Within r2SCAN+rVV10, Sn3S4 (R-3m) (remark: has imaginary modes; without LO-TO splitting) is found to have a highest zone-center phonon of 286 cm⁻¹.